Simulation summary

monoclinic SnHgCu₂SeS₃ (Cm, No. 8) by HSE06 + spin-orbit coupling → intrinsic Seebeck coefficient at 600 K with DOS scattering -492 μV K⁻¹, intrinsic Seebeck coefficient at 900 K with DOS scattering -316 μV K⁻¹
monoclinic SiO₂(110) slab (Cc, No. 9), O termination above SiO, from the bulk band edges by HSE06 hybrid DFT → E_vac − E_VBM 10.84 eV [observed: SiO2 (amorphous): surface ionisation energy 9.4 eV]
orthorhombic Ni₄YSi (Cmmm, No. 65) by r2SCAN+rVV10 → computed band gap 0.00 eV
rhombohedral NbLi₇O₆ (R3, No. 146) by r2SCAN meta-GGA → Froehlich coupling parameter of the electron polaron 5.94, Frohlich coupling strength for holes 4.26, stabilisation energy of the hole polaron 378 meV, effective LO phonon energy ħω_LO 84 meV
monoclinic C₁₆H₁₀F₂N₂ (P2₁/c, No. 14) by r2SCAN+rVV10 → electron density-of-states effective mass 2.8 m_0, effective conduction band density of states (300 K) 1.2e+20 cm^-3, energy separation to the next conduction band 0.00 eV, hole mass 3.9 m_0, density of states effective mass of holes 6.5 m_0, valence-band effective DOS at 300 K 4.2e+20 cm^-3
cubic ScY₃O₆ (Ia3̄, No. 206), Ni at the Sc position by r2SCAN with HSE06 band edges → number of unpaired electrons in the +1 charge state 0.00, number of unpaired electrons in the 0 charge state 1, number of unpaired electrons in the -1 charge state 2, number of unpaired electrons in the -2 charge state 1, number of unpaired electrons in the -3 charge state 0.00
triclinic BiLi₂RbBr₃Cl₃ (P1, No. 1) by DFT-LDA → computed band gap 3.39 eV
CaAgAu (C2/m) by r2SCAN meta-GGA → orbital-resolved DOS at EF for Ca 3d (eV⁻¹ per Ca atom) 0.29, orbital-resolved DOS at EF for Ag 4d (eV⁻¹ per Ag atom) 0.027, orbital-resolved DOS at EF for Au 5d (eV⁻¹ per Au atom) 0.043
Sr2CaSnTe2Se2 (P2/m), +3.6% shear strain between [001] and [010] by HSE12 → computed band gap 2.47 eV
rhombohedral CoYH₆ (R3̄m, No. 166) by r2SCAN meta-GGA → lowest ω_opt(Γ) (< 0 if imaginary) 90.37 cm⁻¹
triclinic Bi₂SrB₄O₁₀ (P1̄, No. 2), holes by r2SCAN + spin-orbit coupling → max. power factor/τ (T = 300 K) 10 ×10¹⁰ W/(m K² s), max. power factor/τ (T = 600 K) 9.5 ×10¹⁰ W/(m K² s), max. power factor/τ (T = 900 K) 9.9 ×10¹⁰ W/(m K² s)
Fe2BiSbO8 (Immm) by DFT (PBEsol) → largest local magnetic moment (spin contribution) 1.799 μ_B